Simulation summary

r2SCAN+rVV10 run on CuInSe₄Sn (I-4, no. 82), at 600 K finished: median mean free path of heat-carrying phonons = 30 nm, median velocity of the phonons responsible for heat conduction = 1.8 km s⁻¹, median lifetime of heat-carrying phonons = 16 ps
DFT-r2SCAN run on As₂Ca (P2₁/m, no. 11), at 300 K finished: median mean free path of heat-carrying phonons = 17 nm, median velocity of the phonons responsible for heat conduction = 2.2 km s⁻¹, median lifetime of heat-carrying phonons = 7.1 ps
r2SCAN+U run on MnO₆PtSb (C2/c, no. 15), at 600 K finished: median mean free path of heat-carrying phonons = 18 nm, median velocity of the phonons responsible for heat conduction = 2.8 km s⁻¹, median lifetime of heat-carrying phonons = 6.2 ps
DFT-r2SCAN run on AgAu₂O₄ (I4₁/a, no. 88), at 300 K finished: median mean free path of heat-carrying phonons = 77 nm, median velocity of the phonons responsible for heat conduction = 2.1 km s⁻¹, median lifetime of heat-carrying phonons = 37 ps
r2SCAN+rVV10 run on Ga4Sb3As (P-43m), at 600 K finished: median mean free path of heat-carrying phonons = 130 nm, median velocity of the phonons responsible for heat conduction = 2.3 km s⁻¹, median lifetime of heat-carrying phonons = 54 ps
DFT-r2SCAN run on AlMnSi (I4mm, no. 107), at 600 K finished: median mean free path of heat-carrying phonons = 12 nm, median velocity of the phonons responsible for heat conduction = 4.5 km s⁻¹, median lifetime of heat-carrying phonons = 2.9 ps
DFT-r2SCAN run on B3 BeTe, at 600 K finished: median mean free path of heat-carrying phonons = 81 nm, median velocity of the phonons responsible for heat conduction = 2.4 km s⁻¹, median lifetime of heat-carrying phonons = 31 ps
DFT-r2SCAN run on P₃Sr (C2/m, no. 12), at 600 K finished: median mean free path of heat-carrying phonons = 16 nm, median velocity of the phonons responsible for heat conduction = 2.9 km s⁻¹, median lifetime of heat-carrying phonons = 4.9 ps
r2SCAN+rVV10 run on Pd2CrO6 (P-1), at 300 K finished: median mean free path of heat-carrying phonons = 41 nm, median velocity of the phonons responsible for heat conduction = 4.2 km s⁻¹, median lifetime of heat-carrying phonons = 9.6 ps
DFT-r2SCAN run on cubic perovskite F₃KMg, at 300 K finished: median mean free path of heat-carrying phonons = 5.7 nm, median velocity of the phonons responsible for heat conduction = 3.2 km s⁻¹, median lifetime of heat-carrying phonons = 2.2 ps
DFT-r2SCAN run on In₇Pt₃ (Im-3m, no. 229), at 300 K finished: median mean free path of heat-carrying phonons = 41 nm, median velocity of the phonons responsible for heat conduction = 1.9 km s⁻¹, median lifetime of heat-carrying phonons = 23 ps
DFT-r2SCAN run on FGdNaO₁₂P₃Sr₃ (P-3, no. 147), at 300 K finished: median mean free path of heat-carrying phonons = 15 nm, median velocity of the phonons responsible for heat conduction = 2.6 km s⁻¹, median lifetime of heat-carrying phonons = 4.6 ps
DFT-r2SCAN run on BaO₆Ta₂ (P-31m, no. 162), at 300 K finished: median mean free path of heat-carrying phonons = 13 nm, median velocity of the phonons responsible for heat conduction = 2.3 km s⁻¹, median lifetime of heat-carrying phonons = 6.4 ps
r2SCAN+U run on Sr2FeScO5 (Cmc21), at 600 K finished: median mean free path of heat-carrying phonons = 8.8 nm, median velocity of the phonons responsible for heat conduction = 2.9 km s⁻¹, median lifetime of heat-carrying phonons = 2.9 ps
r2SCAN+U run on ilmenite CoO₃Ti, at 300 K finished: median mean free path of heat-carrying phonons = 54 nm, median velocity of the phonons responsible for heat conduction = 3.9 km s⁻¹, median lifetime of heat-carrying phonons = 10 ps
DFT-r2SCAN run on GaNaO₆Si₂ (C2/c, no. 15), at 600 K finished: median mean free path of heat-carrying phonons = 9.7 nm, median velocity of the phonons responsible for heat conduction = 3.9 km s⁻¹, median lifetime of heat-carrying phonons = 2.5 ps